Calculated properties

Sn₃TeSeI₂ (space group Cm, #8) by PET-OMAD-S (machine-learned potential) -> cell volume (Z = 2) 482.9 Å³, volume per atom 34.49 Å³
Cu2FeSnS4 (space group Fmm2) by PBEsol -> cell volume V 608.6 Å³, number of formula units Z 4
BaZr₂Se₄ (barium zirconium selenide) (space group P2₁/m, #11) by r2SCAN+rVV10 -> volume of the conventional unit cell (Z = 2) 392.0 Å³
La₂GaNiO₆ (lanthanum gallium nickel oxide) (space group R3̄, #148) by HSE06 -> unit cell volume (hexagonal axes, Z = 3) 346.3 Å³
CsNbCl₃ (cesium niobium chloride) (space group P6₃/mmc, #194) by r²SCAN -> cell volume V (Z = 2) 284.2 Å³, volume per atom 28.42 Å³
Fe3Co4Si (space group I4/mmm) by PET-OMat-S (machine-learned potential) -> unit cell volume 180.8 Å³, number of formula units Z 2
ZrTi2N3 (space group P-3m1) by r²SCAN -> unit cell volume (6 atoms) 62.06 Å³
M-type lutetium tantalate (space group C2/c, #15) by PBEsol -> volume of the unit cell 280.9 Å³, number of formula units Z 4
Pu(HPO3)2 (space group P-3m1) by r2SCAN+rVV10 -> unit cell volume (Z = 1) 147.3 Å³
Tl4WO5 (space group Pc) by r²SCAN -> cell volume (Z = 2) 509.0 Å³
Pb₂GaSbO₆ (space group P4/mmm, #123) by MACE-MPA-0 (machine-learned potential) -> volume of the unit cell (10 atoms) 131.7 Å³, volume per atom 13.17 Å³
BiIn₃Te₆ (bismuth indium telluride) (space group Pm, #6) by r2SCAN+rVV10 -> unit cell volume (Z = 1) 353.3 Å³